DFT results

With r2SCAN+D3(BJ), we obtain for W3TaSe8 (space group Pmm2, #25) a unit cell volume (Z = 1) of 250.2 Å³ and a volume per atom of 20.85 Å³.
Calculations on Ge6SiC (space group R3m, #160) with MACE-MPA-0 (machine-learned potential) yield a conventional cell volume (hexagonal axes) of 484.5 Å³ and a number of atoms in the cell of 24.
Calculations on PdTiGe (space group P-62m, #189) with DFT (PBE) yield a unit cell volume (Z = 3) of 142.7 Å³ and a volume per atom of 15.85 Å³.
With PET-OMat-S (machine-learned potential), we obtain for CuMg4Si (space group I422, #97) a volume of the conventional unit cell of 223.9 Å³ and a number of formula units Z of 2.
With r2SCAN meta-GGA, we obtain for K2PbC2O6 (space group R-3m, #166) a unit cell volume (hexagonal axes, Z = 3) of 499.3 Å³.
Calculations on RbAlSe2O8 (space group P-1, #2) with r2SCAN meta-GGA yield a volume of the unit cell (Z = 1) of 186.6 Å³.
Calculations on ScNbFe4 (space group F-43m) with r2SCAN meta-GGA yield a volume of the unit cell (Z = 4) of 338.2 Å³.
With MACE-MPA-0 (machine-learned potential), we obtain for bcc Co a volume of the conventional unit cell (2 atoms) of 22.19 Å³.
With r2SCAN meta-GGA, we obtain for La4BiO9S3H (space group Pc, #7) a conventional cell volume (Z = 2) of 595.1 Å³.
Calculations on PdRbP (space group C2/m, #12) with r2SCAN+rVV10 yield a unit-cell volume (Z = 4) of 333.5 Å³.
Calculations on SbB3O6 (space group C2, #5) with r2SCAN+rVV10 yield a unit cell volume of 213.6 Å³ and a number of atoms in the cell of 20.
Calculations on Mo3Ni (space group Pm-3m) with DFT (PBE) yield a unit cell volume of 58.14 Å³ and a number of formula units Z of 1.
With r2SCAN+rVV10, we obtain for Ba4Sb3 (space group I-43d, #220) a unit cell volume (Z = 4) of 1139 Å³.
Calculations on CuNa2KO2 (space group I4mm, #107) with r2SCAN meta-GGA yield a unit cell volume of 200.3 Å³, a number of atoms in the cell of 12 and a volume per atom of 16.69 Å³.
Calculations on In2Hf2O7 (space group C2/m) with r2SCAN meta-GGA yield a cell volume (22 atoms) of 330.1 Å³.
Calculations on InBP2 (space group P-4m2, #115) with DFT (PBE) yield a unit-cell volume (Z = 1) of 72.29 Å³ and a volume per atom of 18.07 Å³.
With SevenNet-l3i5 (machine-learned potential), we obtain for Cu2Co2MoTa3 (space group P4mm, #99) a volume of the conventional unit cell (8 atoms) of 113.9 Å³.
Calculations on CuZn4 (space group C2/m) with MACE-MPA-0 (machine-learned potential) yield a conventional cell volume (20 atoms) of 279.3 Å³ and a volume per atom of 13.97 Å³.
With HSE06 hybrid DFT, we obtain for Cr6O (space group P-31m) a unit cell volume of 73.70 Å³ and a number of formula units Z of 1.
Calculations on Sc4Sb3 (space group C2/m) with r2SCAN meta-GGA yield a cell volume V (Z = 4) of 700.0 Å³.
Calculations on MgMn4Se5 (space group I-4) with r2SCAN+rVV10 yield a unit cell volume of 498.0 Å³, a number of formula units Z of 2 and a volume per atom of 24.90 Å³.
With MACE-MPA-0 (machine-learned potential), we obtain for NiAs-type MgTe (space group P63/mmc) a unit cell volume of 106.4 Å³, a number of atoms in the cell of 4 and a volume per atom of 26.61 Å³.
Calculations on CdGeBr4 (space group C2/m) with vdW-DF2 yield a unit-cell volume of 391.0 Å³, a number of atoms in the cell of 12 and a volume per atom of 32.59 Å³.
With r2SCAN meta-GGA, we obtain for AlHfTaN4 (space group P4122) a cell volume V of 330.1 Å³, a number of atoms in the cell of 28 and a volume per atom of 11.79 Å³.
Calculations on GaInTe2H2 (space group Pmm2, #25) with DFT (PBE) yield a conventional cell volume of 124.1 Å³ and a number of formula units Z of 1.
Calculations on NiCaSi3 (space group Cmmm, #65) with DFT (PBEsol) yield a cell volume (Z = 4) of 327.3 Å³ and a volume per atom of 16.36 Å³.
Calculations on CdTeMoO6 (space group P-42_1m, #113) with r2SCAN+rVV10 yield a volume of the conventional unit cell (Z = 2) of 248.9 Å³ and a volume per atom of 13.83 Å³.
With DFT (PBEsol), we obtain for CuSbC2O6 (space group R-3, #148) a unit-cell volume (hexagonal axes, 30 atoms) of 331.7 Å³ and a volume per atom of 11.06 Å³.
Calculations on Mg2P2O7·2H2O (space group C2) with r2SCAN meta-GGA yield a cell volume V of 309.7 Å³ and a number of formula units Z of 2.
With DFT (PBEsol), we obtain for VTiC2 (space group P4/mmm, #123) a cell volume V of 37.09 Å³ and a number of atoms in the cell of 4.
With HSEsol, we obtain for Eu2PdPtGe6 (space group Amm2) a conventional cell volume of 392.9 Å³ and a number of atoms in the cell of 20.
With PBEsol+D3(BJ), we obtain for ZnK2MgH6 (space group Fm-3m, #225) a cell volume V of 445.2 Å³, a number of atoms in the cell of 40 and a volume per atom of 11.13 Å³.